Calculated properties

tau7-Fe$_{2}$Al$_{3}$Si$_{3}$, T = 600 K by DFT (r2SCAN) → median free path (heat carriers) 18 nm, median speed (heat carriers) 4.2 km/s, median lifetime (heat carriers) 3.6 ps
Bi1 Ga2 In1 S6 (C2/c), T = 300 K by DFT (r2SCAN) → median free path (heat carriers) 50 nm, median speed (heat carriers) 2.1 km/s, median lifetime (heat carriers) 20 ps
Ca2(Se2O5)(SeO3) (P-1), at 600 K by DFT (r2SCAN) → median free path (heat carriers) 7.4 nm, median speed (heat carriers) 2.1 km/s, median lifetime (heat carriers) 3.0 ps
Mg2SiO4 (Cmc21), at 300 K by DFT (r2SCAN) → median free path (heat carriers) 19 nm, median speed (heat carriers) 5.4 km/s, median lifetime (heat carriers) 3.2 ps
Al1 Co1 Mn1 Ta1 (F$\bar{4}$3m), T = 600 K by DFT (r2SCAN) → median free path (heat carriers) 60 nm, median speed (heat carriers) 3.5 km/s, median lifetime (heat carriers) 15 ps
Co1 N1 O1 Zn1 (P4/nmm), T = 600 K by DFT (r2SCAN) → median free path (heat carriers) 27 nm, median speed (heat carriers) 2.8 km/s, median lifetime (heat carriers) 7.8 ps
YInTeO6 (P-31c), at 300 K by DFT (r2SCAN) → median free path (heat carriers) 65 nm, median speed (heat carriers) 3.0 km/s, median lifetime (heat carriers) 16 ps
Co2 O6 Te1 (P4$_{2}$/mnm), T = 300 K by r2SCAN+U → median free path (heat carriers) 100 nm, median speed (heat carriers) 4.4 km/s, median lifetime (heat carriers) 22 ps
Zn2GaPN4 (I-4), at 300 K by DFT (r2SCAN) → median free path (heat carriers) 290 nm, median speed (heat carriers) 4.4 km/s, median lifetime (heat carriers) 62 ps
BaSrSi (Pnma), at 600 K by DFT (r2SCAN) → median free path (heat carriers) 7.5 nm, median speed (heat carriers) 1.6 km/s, median lifetime (heat carriers) 4.7 ps
N3 W1 Y1 (C2/c), T = 300 K by DFT (r2SCAN) → median free path (heat carriers) 45 nm, median speed (heat carriers) 2.6 km/s, median lifetime (heat carriers) 15 ps
Cr2 Mn1 S2 Se2 (F$\bar{4}$3m), T = 600 K by DFT (r2SCAN) → median free path (heat carriers) 73 nm, median speed (heat carriers) 2.6 km/s, median lifetime (heat carriers) 20 ps
Sc$_{4}$Zr$_{3}$O$_{12}$ (scandium zirconate) (P$\bar{1}$), T = 600 K by DFT (r2SCAN) → median free path (heat carriers) 14 nm, median speed (heat carriers) 4.4 km/s, median lifetime (heat carriers) 3.0 ps
Nb1 O6 Sc1 Sn1 (P4$_{2}$nm), T = 600 K by DFT (r2SCAN) → median free path (heat carriers) 16 nm, median speed (heat carriers) 3.9 km/s, median lifetime (heat carriers) 3.9 ps
As2 Te5 (C2/m), T = 300 K by r2SCAN+rVV10 → median free path (heat carriers) 8.1 nm, median speed (heat carriers) 1.4 km/s, median lifetime (heat carriers) 6.9 ps
Ag2 Al1 Mn1 Se4 (I$\bar{4}$), T = 300 K by r2SCAN+rVV10 → median free path (heat carriers) 23 nm, median speed (heat carriers) 1.4 km/s, median lifetime (heat carriers) 14 ps
Sn$_{2}$P$_{2}$S$_{6}$ (tin hexathiohypodiphosphate) (Pc), T = 300 K by r2SCAN+rVV10 → median free path (heat carriers) 27 nm, median speed (heat carriers) 1.9 km/s, median lifetime (heat carriers) 12 ps
Mg1 O4 Ru1 (P2$_{1}$/c), T = 300 K by DFT (r2SCAN) → median free path (heat carriers) 17 nm, median speed (heat carriers) 3.9 km/s, median lifetime (heat carriers) 3.9 ps
SnPO3F (P21/c), at 300 K by r2SCAN+rVV10 → median free path (heat carriers) 11 nm, median speed (heat carriers) 1.8 km/s, median lifetime (heat carriers) 5.9 ps
YOF (Pbca), at 600 K by DFT (r2SCAN) → median free path (heat carriers) 9.7 nm, median speed (heat carriers) 3.3 km/s, median lifetime (heat carriers) 2.4 ps
Zr2ON2 (I4/mmm), at 300 K by DFT (r2SCAN) → median free path (heat carriers) 120 nm, median speed (heat carriers) 4.1 km/s, median lifetime (heat carriers) 27 ps
RbLuO2 (R-3m), at 300 K by DFT (r2SCAN) → median free path (heat carriers) 21 nm, median speed (heat carriers) 2.4 km/s, median lifetime (heat carriers) 9.4 ps
ordered Sn$_{0.25}$Ge$_{0.25}$Si$_{0.5}$ (I$\bar{4}$2d), T = 600 K by DFT (r2SCAN) → median free path (heat carriers) 270 nm, median speed (heat carriers) 2.8 km/s, median lifetime (heat carriers) 97 ps
Al3 B4 La1 O12 (R32), T = 600 K by DFT (r2SCAN) → median free path (heat carriers) 8.2 nm, median speed (heat carriers) 3.3 km/s, median lifetime (heat carriers) 2.5 ps